Task: estimate the r2SCAN+rVV10 with HSE06 band edges result for the PbS(100)/AlInAs2(100) [zincblende (110)] heterointerface, coincidence cell 4.
Answer: barrier height for holes going from PbS to AlInAs2 -0.401 eV and barrier height for electrons going from AlInAs2 to PbS -1.36 eV

Task: estimate the r2SCAN+rVV10 with HSE06 band edges result for I-42m Cu2ZnSiTe4(001) on Pm-3m SrTiO3(100).
Answer: barrier height for holes going from Cu2ZnSiTe4 to SrTiO3 1.71 eV and barrier height for electrons going from SrTiO3 to Cu2ZnSiTe4 -0.746 eV

Task: estimate the r2SCAN+rVV10 with HSE06 band edges result for the 4H SiC(10-10)/hexagonal GaN(10-10) heterointerface.
Answer: barrier height for holes going from SiC to GaN 0.47 eV and barrier height for electrons going from GaN to SiC 0.41 eV

Task: estimate the r2SCAN+rVV10 with HSE06 band edges result for the ZnRh2O4(110)/cubic CdSe(110) heterointerface.
Answer: barrier height for holes going from ZnRh2O4 to CdSe 0.05 eV and barrier height for electrons going from CdSe to ZnRh2O4 1.59 eV

Task: estimate the r2SCAN+rVV10 with HSE06 band edges result for P21/c As2Se3(010) on P63cm YInO3(10-10).
Answer: barrier height for holes going from As2Se3 to YInO3 1.46 eV and barrier height for electrons going from YInO3 to As2Se3 -0.15 eV

Task: estimate the r2SCAN+rVV10 with HSE06 band edges result for the OsAl2(001)/BaS(100) heterointerface.
Answer: barrier height for holes going from OsAl2 to BaS 2.42 eV and barrier height for electrons going from BaS to OsAl2 0.393 eV

Q: What does r2SCAN+rVV10 with HSE06 band edges give for R-3m Th3N4(0001) on F-43m CdTe(110)?
A: The barrier height for holes going from Th3N4 to CdTe is 0.454 eV and the barrier height for electrons going from CdTe to Th3N4 is 1.40 eV.

Task: estimate the r2SCAN+rVV10 with HSE06 band edges result for F-43m AlAs(110) on P42/mnm SnO2(100).
Answer: barrier height for holes going from AlAs to SnO2 2.93 eV and barrier height for electrons going from SnO2 to AlAs 2.06 eV